First-principles data

We ran DFT (r2SCAN) on ScMnRuH6 (F-43m, #216) and found that its nearest neighbours (Ru–H) is 1.69 Å, its nearest neighbours (Mn–H) is 2.33 Å and its nearest neighbours (Sc–H) is 2.33 Å.
We ran r2SCAN+rVV10 on Te2Se (R3m) and found that its nearest neighbours (Te–Se) is 2.84 Å and its nearest neighbours (Te–Te) is 3.00 Å.
We ran DFT (r2SCAN) on Hf2FeGe (P21/m) and found that its nearest neighbours (Fe–Ge) is 2.55 Å and its nearest neighbours (Hf–Fe) is 2.64 Å.
We ran r2SCAN+U on InCrF4 (C2/c, #15) and found that its nearest neighbours (Cr–F) is 1.89 Å and its nearest neighbours (In–F) is 2.45 Å.
We ran r2SCAN+U on A-site-ordered perovskite CaCu3Mn4O12 and found that its nearest neighbours (Mn–O) is 1.90 Å, its nearest neighbours (Cu–O) is 1.93 Å and its nearest neighbours (Ca–O) is 2.54 Å.
We ran r2SCAN+rVV10 on Eu4P2I3 (P-3m1) and found that its nearest neighbours (Eu–P) is 2.89 Å and its nearest neighbours (Eu–I) is 3.20 Å.
We ran DFT (r2SCAN) on Sc3Pd12Ga (P4/mmm, #123) and found that its nearest neighbours (Pd–Ga) is 2.73 Å, its nearest neighbours (Pd–Pd) is 2.73 Å and its nearest neighbours (Sc–Pd) is 2.80 Å.
When K2AcPuS4 (P2/m) is calculated with r2SCAN+rVV10, the nearest neighbours (Pu–S) is 2.84 Å, the nearest neighbours (Ac–S) is 2.97 Å and the nearest neighbours (K–S) is 3.18 Å.
When Ag2Ta3TeS6 (Amm2) is calculated with DFT (r2SCAN), the nearest neighbours (Ta–S) is 2.45 Å, the nearest neighbours (Ag–S) is 2.58 Å and the nearest neighbours (Te–S) is 2.63 Å.
We ran r2SCAN+U+rVV10 on CuFeBr3Cl (P1) and found that its nearest neighbours (Fe–Cl) is 2.24 Å, its nearest neighbours (Cu–Cl) is 2.28 Å and its nearest neighbours (Fe–Br) is 2.37 Å.
We ran DFT (r2SCAN) on KMgAlH6 (P312, #149) and found that its nearest neighbours (Al–H) is 1.75 Å, its nearest neighbours (Mg–H) is 1.93 Å and its nearest neighbours (K–H) is 2.60 Å.
When KCu3S2 (C2/m, #12) is calculated with DFT (r2SCAN), the nearest neighbours (Cu–S) is 2.22 Å and the nearest neighbours (K–S) is 3.20 Å.